Computed values

compound  symmetry  theory  magnetic moment per formula unit [μB]
Sn16In31MoTe16  P2, #3  r²SCAN+rVV10  0.00